Simulation summary

crystal & symmetry & system & theory & remark & result \\
\hline
CaLaPtCu & Amm2, no. 38 & - & DFT-r2SCAN & - & product of resistivity and electron mean free path along the least favourable axis 29.9 ×10⁻¹⁶ Ω m² \\
metaboric acid & Pna2_1, no. 33 & - & r²SCAN+rVV10 & - & net spin moment 0.0 Bohr magnetons per atom \\
In2NAs & R3m, no. 160 & constrained to the In2NP lattice & DFT-r2SCAN & doubtful & phonon-limited basal-plane resistivity at room temperature 76.57 uOhm cm; e-ph resistivity at room temperature (I ∥ c) 154.3 uOhm cm; λep 0.292; electron mean free path at room temperature 8.642 nm \\
Y2PtSi & Amm2, no. 38 & - & DFT-r2SCAN & - & mean atomic volume 22 Å3/atom \\